Simulation summary

According to DFT (r2SCAN), MgCd2SeTe2 (Cm, No. 8) has a unit cell volume of 388.4 Å³ and a number of atoms in the cell of 12.
According to DFT (r2SCAN), ScPt2Zn (P4/mmm) has a unit cell volume (4 atoms) of 63.52 Å³.
At the DFT (PBEsol) level, Pb3NP (Pm-3m) shows a unit cell volume (5 atoms) of 117.8 Å³.
According to OFR2, magnesium sulphate (MgSO4) (I-4, No. 82) has a unit cell volume of 192.9 Å³ and a number of atoms in the cell of 12.